Q: What does r2SCAN+rVV10 give for rhombohedral In4SnGeS8 (R3m)?
A: The cell volume (hexagonal axes, 42 atoms) is 1016 Å³.